* cubic ZnTe, interstitial tantalum atom (Ta_i): DD-RSH-CAM zero-phonon line for hole capture in charge state +1 1.66 eV, lattice reorganization energy λ (h⁺ capture, initial q = +1) 0.25 eV, mean energy of the phonons coupled to hole capture by a centre of charge +1 18 meV, lower bound on the Huang–Rhys factor S for hole capture in charge state +1 14.0, classical hole capture barrier (q = +1) 1.94 eV, photoluminescence peak energy for radiative recombination of a valence-band hole with the defect in charge state +1 1.41 eV